Calculated properties

formula, symmetry, system, method, result
La3Pd4Ag2, C2/m, -, r²SCAN, volume-normalised absorption cross-section of a small spherical particle in water over 400–700 nm 19 μm²/μm³; volume-normalised absorption cross-section of a small spherical particle in water over 700–1350 nm 6.9 μm²/μm³
SnGeSe4, C2, -, r²SCAN, static dielectric constant 9.6
LaMn2Si2B, P4/mmm, -, r²SCAN, "CIELAB lightness L* 75; CIELAB a* (+ red, − green) 4; color parameter b* 3; chroma C* 5"
Ag2MgSiS4, I-4, "Mg-site Li, in the growth limit that most favours this defect", r2SCAN with HSE06 band edges, ΔEf(q = +1) with the Fermi energy at the VBM 1.34 eV; ΔEf(q = 0) with the Fermi energy at the VBM 0.86 eV; ΔEf(q = -1) with the Fermi energy at the VBM 1.12 eV
CsRbNa2Ti2O6, Amm2, -, r²SCAN, atomic volume 15.3 Å^3/atom
Ga2Ti2O7, P21/c, -, r²SCAN, high-frequency dielectric constant 3.95; ε_ionic 6.62; index of refraction 1.99; Δn 0.098; below-gap reflectance 0.109; electronic polarisability 16.3 Å³ per formula unit
KTaAs2, I-42d, "ε_biax = +1.6% in the (001) plane, all other strains zero", r²SCAN, lowest zone-center optical phonon frequency (negative if imaginary) 25.43 cm^-1
TaNb2Ge2, P4/mbm, "(101) facet, 9.4 Å thick film", r2SCAN+SOC, D(E) averaged from about 0.2 eV below to about 0.2 eV above EF 0.517 states/eV per atom